DFT results

| Crystal | Space group | Method | Volume-normalized absorption cross section of a small nanosphere in water (400–700 nm) [μm²/μm³] | Volume-normalized absorption cross section of a small nanosphere in water (700–1350 nm) [μm²/μm³] |
|---|---|---|---|---|
| In5Sn2 | C2/m | DFT-r2SCAN | 4.8 | 1.6 |
| SrZn11 | I41/amd | DFT-r2SCAN | 7.8 | 2.4 |
| La4Ir2Pd | C2/m | DFT-r2SCAN | 16 | 6.8 |
| Y4Ni3Al16 | P4/mmm | DFT-r2SCAN | 11 | 4.4 |
| Zr3Ga2 | P4/mbm | DFT-r2SCAN | 17 | 7.2 |
| La2AgBi4 | P-4m2 | r2SCAN+rVV10 | 16 | 8.2 |
| TiB | Pnma | DFT-r2SCAN | 13 | 6.5 |
| Zr3Pt12Ga | P4/mmm | DFT-r2SCAN | 7.9 | 2.0 |